Simulation summary

formula  symmetry  system  functional  remark  result  experimental value
MgGa₂SiP₄  I-42m, No. 121  in the MgGa₂SiAs₄ lattice  r²SCAN  -  lowest Γ-point phonon frequency excluding acoustic modes (imaginary reported as negative) 112.8 cm⁻¹; orientationally averaged electronic relative permittivity ε_r,∞ 9.331; zero-frequency electronic refractive index (directional average) 3.055  -
Pd₃Ni₇(110)  C2/m, No. 12  10.4 Å thick layer  PBEsol  -  surface formation energy 2.40 J m⁻²  -
Gd₂Mo₂O₇  I4₁/a, No. 88  -  r2SCAN+U  -  C16 -0.2 GPa  -
V(110) on Li-ended LiAlO2(101) (γ-LiAlO2 structure)  -  -  r2SCAN+rVV10  this method failed a lab check: a work of adhesion's change between two substrates  W_sep 1.31 J m⁻²; work of adhesion (lesser of the work of separation and twice the metal surface energy) 1.31 J m⁻²; angle of contact 124 °  -
Ta₄Co₃Au₂  I4/mcm, No. 140  -  r²SCAN  -  theoretical VBM–CBM gap 0.00 eV  -
NiRhPtAl  I-4m2, No. 119  -  r²SCAN  -  Ni local moment 1.00 μB; Rh local moment 0.40 μB; Pt local moment 0.17 μB  -
CeB₂O₄Cl  P-1, No. 2  -  r2SCAN+U  -  electron effective mass for density of states calculations 29 m_0; effective density of states in the conduction band at 300 K 3.9e+21 cm⁻³; energy offset of the next same-spin conduction band 0.00 eV; spin splitting between the conduction band edges 0.85 eV; m_h* (DOS) 17 m_0; N_V (300 K) 1.7e+21 cm⁻³  -
Pt₅AgZn₆  Cmmm, No. 65  -  r²SCAN  -  ρλ product along the least favorable axis 15.6 ×10⁻¹⁶ Ω m²  -
Hf₂CuBi  P2₁/m, No. 11  -  r²SCAN  -  Hf 5d PDOS at E_F (states/eV/Hf atom) 0.95; Cu 3d PDOS at E_F (states/eV/Cu atom) 0.17; Bi 6s PDOS at E_F (states/eV/Bi atom) 0.008; Bi 6p PDOS at E_F (states/eV/Bi atom) 0.12  -
ZnGa14Sn  P4/mmm  -  r²SCAN  -  optical reflectivity R at 450 nm 93 %; optical reflectivity R at 550 nm 93 %; optical reflectivity R at 633 nm 93 %; optical reflectivity R at 650 nm 92 %  -
Ba₃AlAs₃  Pnma, No. 62  -  r2SCAN+rVV10  -  energy above the hull (EAH) 35 meV atom⁻¹; E_coh per atom 4.05 eV atom⁻¹; crystallographic density D_x 4.94 g/cm³  Ba3AlAs3 (orthorhombic, Cmce): density 4.87 g/cm³ (200 K, from X-ray cell)
Na₃HF₂  Immm, No. 71  +0.8% uniaxial strain parallel to [001]  r²SCAN  -  theoretical VBM–CBM gap 5.11 eV  -